Compound, Symmetry, Theory, Result
orthorhombic NiRuGaAl, Pmmm, r2SCAN meta-GGA, nearest neighbours (Ni–Ga) 2.54 Å; nearest neighbours (Ru–Al) 2.54 Å
monoclinic La2AgIn2, C2/m, r2SCAN meta-GGA, nearest neighbours (Ag–In) 2.81 Å; nearest neighbours (La–In) 3.33 Å; nearest neighbours (La–Ag) 3.34 Å
BaPdZn, P-6m2, r2SCAN meta-GGA, nearest neighbours (Pd–Zn) 2.58 Å; nearest neighbours (Ba–Pd) 3.46 Å
hexagonal KLu3F10, P6_3mc, r2SCAN meta-GGA, nearest neighbours (Lu–F) 2.16 Å; nearest neighbours (K–F) 2.69 Å
cubic Na8GeP4, Fd-3m, r2SCAN meta-GGA, nearest neighbours (Ge–P) 2.41 Å; nearest neighbours (Na–Ge) 2.90 Å; nearest neighbours (Na–P) 2.96 Å
orthorhombic C4H4O6Pb, P2_12_12_1, r2SCAN+rVV10, nearest neighbours (H–O) 1.00 Å; nearest neighbours (H–C) 1.10 Å; nearest neighbours (C–O) 1.25 Å; nearest neighbours (Pb–O) 2.51 Å
tetragonal CaAu2Zn6, P4/mmm, r2SCAN meta-GGA, nearest neighbours (Au–Zn) 2.62 Å; nearest neighbours (Zn–Zn) 2.68 Å; nearest neighbours (Ca–Au) 3.15 Å
monoclinic La6Bi3As2Te, C2/m, r2SCAN+rVV10, nearest neighbours (La–As) 3.10 Å; nearest neighbours (La–Bi) 3.21 Å; nearest neighbours (La–Te) 3.25 Å
monoclinic Ba3Ir2Ga, P2_1/c, r2SCAN meta-GGA, nearest neighbours (Ir–Ga) 2.42 Å; nearest neighbours (Ba–Ir) 3.03 Å
monoclinic Cs2KTlCl4, P2/m, r2SCAN+rVV10, nearest neighbours (K–Cl) 3.16 Å; nearest neighbours (Tl–Cl) 3.21 Å; nearest neighbours (Cs–Cl) 3.40 Å
monoclinic Bi2TeO6, P2_1/c, r2SCAN meta-GGA, nearest neighbours (Te–O) 1.92 Å; nearest neighbours (Bi–O) 2.17 Å
rhombohedral YHBr2, R3m, r2SCAN+rVV10, nearest neighbours (Y–H) 2.20 Å; nearest neighbours (Y–Br) 2.92 Å
Ba4NpN5, I4, r2SCAN meta-GGA, nearest neighbours (Np–N) 2.06 Å; nearest neighbours (Ba–N) 2.72 Å
C11H11NO4, P21, r2SCAN+rVV10, nearest neighbours (H–N) 1.02 Å; nearest neighbours (C–H) 1.08 Å; nearest neighbours (C–O) 1.21 Å; nearest neighbours (C–C) 1.39 Å
triclinic C16H20Mo6N6NiO22, P-1, r2SCAN+rVV10, nearest neighbours (O–H) 0.97 Å; nearest neighbours (N–H) 1.02 Å; nearest neighbours (C–H) 1.08 Å; nearest neighbours (C–N) 1.34 Å; nearest neighbours (C–C) 1.37 Å; nearest neighbours (Mo–O) 1.70 Å
trigonal Hf3TaV8, P3m1, r2SCAN meta-GGA, nearest neighbours (V–V) 2.51 Å; nearest neighbours (Hf–V) 2.92 Å; nearest neighbours (Ta–V) 2.94 Å
monoclinic Cs2Ga2TeS3, Cm, r2SCAN+rVV10, nearest neighbours (Ga–S) 2.27 Å; nearest neighbours (Ga–Te) 2.61 Å; nearest neighbours (Cs–S) 3.44 Å
monoclinic Ag2BrCl4, C2/m, r2SCAN+rVV10, nearest neighbours (Br–Cl) 2.34 Å; nearest neighbours (Ag–Cl) 2.38 Å
monoclinic Sc2HfSe4, C2/m, r2SCAN meta-GGA, nearest neighbours (Hf–Se) 2.67 Å; nearest neighbours (Sc–Se) 2.68 Å
hexagonal Ta5S8, P6_3/mmc, r2SCAN meta-GGA, nearest neighbours (Ta–S) 2.45 Å
Ho3SbO3, C2/m, r2SCAN meta-GGA, nearest neighbours (Ho–O) 2.18 Å; nearest neighbours (Ho–Sb) 3.14 Å
rhombohedral Zr2BiAs, R-3m, r2SCAN meta-GGA, nearest neighbours (Zr–As) 2.68 Å; nearest neighbours (Zr–Bi) 3.06 Å
monoclinic K5PuO6, C2/m, r2SCAN+U, nearest neighbours (Pu–O) 2.01 Å; nearest neighbours (K–O) 2.63 Å
triclinic Na4Cu(P3O9)2·4H2O, P-1, r2SCAN meta-GGA, nearest neighbours (H–O) 0.97 Å; nearest neighbours (P–O) 1.48 Å; nearest neighbours (Cu–O) 1.95 Å; nearest neighbours (Na–O) 2.31 Å